Simulation summary

compound  space group  functional  shortfall of the RPA's cohesive energy [eV per atom]
SrP (strontium phosphide)  No. 189  derived from diffusion Monte Carlo on cohesion (with LDA's fixed nodes) and from the RPA on formation and cohesion (on r²SCAN's orbitals)  0.03